Formula; Space group; Functional; Remark; Final-state energy for CH4 dissociation onto adjacent sites (r2SCAN) [eV]
LuY2Ni(010) surface; Pnma; DFT (r2SCAN); on (010), C next to Y, H to Lu and Y; -1.32